- Co1 Se10 Ti5 in P-1, triclinic: r2SCAN nearest neighbours (Ti–Se) 2.52 Å, nearest neighbours (Co–Se) 2.54 Å
- Ge2 In1 Sr6 in Immm, orthorhombic: r2SCAN nearest neighbours (Ge–Ge) 2.62 Å, nearest neighbours (Sr–Ge) 3.18 Å, nearest neighbours (Sr–In) 3.53 Å
- Ag1 La6 N3 in P21/m, monoclinic: r²SCAN+rVV10 nearest neighbours (La–N) 2.37 Å, nearest neighbours (Ag–La) 3.13 Å
- As1 C1 Na2 Ni1 O7 in P21/m, monoclinic: r²SCAN+U nearest neighbours (C–O) 1.24 Å, nearest neighbours (As–O) 1.68 Å, nearest neighbours (Ni–O) 1.91 Å, nearest neighbours (Na–O) 2.28 Å
- C16H13Cl2FN2OS in P-1: r²SCAN+rVV10 nearest neighbours (C–S) 1.71 Å, nearest neighbours (C–Cl) 1.72 Å
- H3 Mg1 Ni2 in Cmce, orthorhombic: r2SCAN nearest neighbours (Ni–H) 1.64 Å, nearest neighbours (Mg–H) 2.23 Å
- Ba5PbI4 in I4/m: r²SCAN+rVV10 nearest neighbours (Ba–Pb) 3.38 Å, nearest neighbours (Ba–I) 3.51 Å
- Ag1 Au5 Ba12 in C2/m, monoclinic: r²SCAN+rVV10 nearest neighbours (Ba–Au) 3.25 Å, nearest neighbours (Ba–Ag) 3.31 Å